Computed values

According to GGA-PBE, Li₃Ag intermetallic (#225) has a conventional cell volume (16 atoms) of 269.1 Å³.
According to BEEF-vdW, spinel manganese dioxide has a unit-cell volume of 538.6 Å³ and a number of atoms in the cell of 48.
According to GGA-PBE, LaCr12C6 (R-3m) has a cell volume V (hexagonal axes, Z = 3) of 599.1 Å³.
At the r2SCAN+rVV10 level, Ca₂LaBr₆ (calcium lanthanum bromide) (#11) shows a conventional cell volume (Z = 2) of 594.5 Å³.
At the GGA-PBE level, rock-salt InSe (Fm-3m) shows a unit cell volume (8 atoms) of 208.0 Å³ and a volume per atom of 26.00 Å³.
At the r2SCAN+rVV10 level, KGdPo₂ (#166) shows a conventional cell volume (hexagonal axes, Z = 3) of 454.7 Å³.
At the rVV10 level, SnWS₂Se₂ (#12) shows a cell volume of 287.6 Å³ and a number of formula units Z of 2.
According to Stillinger-Weber (force field), CdZnS₂ (cadmium zinc sulfide) (#156) has a conventional cell volume of 88.64 Å³ and a number of formula units Z of 1.
According to r²SCAN, Ti₅W₃In₂ intermetallic (#83) has a unit-cell volume (20 atoms) of 341.8 Å³.
According to SevenNet-0 (machine-learned potential), Mg₅ZnO₆ (magnesium zinc oxide) (#65) has a conventional cell volume of 233.5 Å³ and a number of atoms in the cell of 24.
According to MACE-MPA-0 (machine-learned potential), Pt4GeSi (P-6) has a unit cell volume of 275.2 Å³, a number of atoms in the cell of 18 and a volume per atom of 15.29 Å³.
At the r²SCAN level, Cs2ZnGeCl6 (Fm-3m) (remark: doubtful: two programs disagree under PBEsol) shows a unit cell volume of 1091 Å³, a number of atoms in the cell of 40 and a volume per atom of 27.27 Å³.